DFT results

r²SCAN+rVV10 with HSE06 band edges gives the Te(10-10)/Nd$_2$O$_2$Se(0001) interface (remark: 4f levels left out) a barrier height for holes going from the film to the substrate of 0.299 eV and a barrier height for electrons going from the substrate to the film of -2.27 eV. r²SCAN+rVV10 with HSE06 band edges gives the cubic CuI(111)B/B(10-11) interface, coincidence cell 2 a barrier height for holes going from the film to the substrate of -0.321 eV and a barrier height for electrons going from the substrate to the film of 0.182 eV. r²SCAN+rVV10 with HSE06 band edges predicts that the Ba$_3$W$_2$O$_9$(01-12)/SiO$_2$(100) (I-42d) interface has a barrier height for holes going from the film to the substrate of 1.43 eV and a barrier height for electrons going from the substrate to the film of -1.48 eV. r²SCAN+rVV10 with HSE06 band edges gives the SnWO$_4$(010)/Ta$_3$N$_5$(001) interface, coincidence cell 2 a barrier height for holes going from the film to the substrate of -0.0797 eV and a barrier height for electrons going from the substrate to the film of -0.537 eV. r²SCAN+rVV10 with HSE06 band edges gives Fm-3m CaS(100) on P-3m1 Rb2PtC2(10-10) a barrier height for holes going from the film to the substrate of -2.84 eV and a barrier height for electrons going from the substrate to the film of -0.930 eV. r²SCAN+rVV10 with HSE06 band edges gives the PbZrO$_3$(100)/Sc$_2$Te$_3$(001) interface a barrier height for holes going from the film to the substrate of -1.47 eV and a barrier height for electrons going from the substrate to the film of 1.74 eV. r²SCAN+rVV10 predicts that the InGaSb$_2$(001) [zincblende (100)]/InAs(100) interface, coincidence cell 3 (remark: not checked against measurements) has a barrier height for holes going from the film to the substrate of 0.65 eV and a barrier height for electrons going from the substrate to the film of 0.48 eV. r²SCAN+rVV10 with HSE06 band edges predicts that the TiNiSn(100)/ThOTe(001) interface has a barrier height for holes going from the film to the substrate of 0.205 eV and a barrier height for electrons going from the substrate to the film of 0.258 eV. hybrid DFT (HSE06) predicts that the AlAs(110)/Ge(110) interface, coincidence cell 2 (remark: this method missed its lab check) has a barrier height for holes going from the film to the substrate of -1.13 eV and a barrier height for electrons going from the substrate to the film of 0.13 eV. When the interface of Ge with AlAs is measured, the valence band offset is 0.95 eV (in size, amorphous Ge deposited on AlAs(110), photoemission) and the conduction band offset is 0.55 eV (AlAs's edge is the higher, 300 K). r²SCAN+rVV10 with HSE06 band edges predicts that the Li$_2$ZrF$_6$(10-10)/ferroelectric orthorhombic HfO$_2$(110) interface has a barrier height for holes going from the film to the substrate of -3.94 eV and a barrier height for electrons going from the substrate to the film of -1.00 eV. r²SCAN+rVV10 with HSE06 band edges predicts that the AgScO$_2$(0001)/ZnO(0001)A interface has a barrier height for holes going from the film to the substrate of 0.24 eV and a barrier height for electrons going from the substrate to the film of 1.24 eV. r²SCAN+rVV10 with HSE06 band edges gives the GaF$_3$(10-14)/AlAs(110) interface a barrier height for holes going from the film to the substrate of -5.97 eV and a barrier height for electrons going from the substrate to the film of -0.187 eV. r²SCAN+rVV10 with HSE06 band edges gives the TiO$_2$(112) (I4$_1$/amd)/CaTiO$_3$(010) interface a barrier height for holes going from the film to the substrate of -0.0280 eV and a barrier height for electrons going from the substrate to the film of -0.362 eV. r²SCAN+rVV10 with HSE06 band edges predicts that the InGaSb$_2$(100) [zincblende (110)]/SnO(001) interface has a barrier height for holes going from the film to the substrate of 0.02 eV and a barrier height for electrons going from the substrate to the film of -0.11 eV. r²SCAN+rVV10 with HSE06 band edges predicts that the CaMnO$_3$(100)/CaPtO$_3$(110) interface has a barrier height for holes going from the film to the substrate of -1.02 eV and a barrier height for electrons going from the substrate to the film of -2.22 eV. r²SCAN+rVV10 with HSE06 band edges predicts that I4/mmm Dy2O2Te(101) on P63/mmc GaSe(0001) (remark: 4f levels left out) has a barrier height for holes going from the film to the substrate of 1.52 eV and a barrier height for electrons going from the substrate to the film of 1.39 eV. r²SCAN+rVV10 with HSE06 band edges predicts that the trigonal La$_2$O$_3$(0001)/SrCN$_2$(11-20) interface has a barrier height for holes going from the film to the substrate of -0.306 eV and a barrier height for electrons going from the substrate to the film of 0.560 eV. r²SCAN+rVV10 with HSE06 band edges gives the Ca$_2$Si(001)/CdCN$_2$(01-12) interface a barrier height for holes going from the film to the substrate of 1.98 eV and a barrier height for electrons going from the substrate to the film of -0.94 eV. r²SCAN+rVV10 with HSE06 band edges predicts that P4/ncc Sr3SiO5(101) on P63mc CdSe(10-10) has a barrier height for holes going from the film to the substrate of -1.24 eV and a barrier height for electrons going from the substrate to the film of 2.92 eV. r²SCAN+rVV10 with HSE06 band edges gives Pnma LaLuO3(100) on P42/mnm SnO2(100) a barrier height for holes going from the film to the substrate of 0.78 eV and a barrier height for electrons going from the substrate to the film of 4.48 eV. r²SCAN+rVV10 with HSE06 band edges gives the Si$_2$N$_2$O(110)/Cu$_3$VS$_4$(110) interface a barrier height for holes going from the film to the substrate of -1.41 eV and a barrier height for electrons going from the substrate to the film of 3.24 eV. r²SCAN+rVV10 with HSE06 band edges gives the NbRuSb(100)/LaOF(001) interface a barrier height for holes going from the film to the substrate of 3.19 eV and a barrier height for electrons going from the substrate to the film of -2.21 eV. r²SCAN+rVV10 with HSE06 band edges gives the Ge(110)/cubic GaN(110) interface a barrier height for holes going from the film to the substrate of 2.39 eV and a barrier height for electrons going from the substrate to the film of 0.06 eV. r²SCAN+rVV10 with HSE06 band edges predicts that the MgI$_2$(0001)/hexagonal MoS$_2$(0001) interface has a barrier height for holes going from the film to the substrate of -1.05 eV and a barrier height for electrons going from the substrate to the film of 1.64 eV.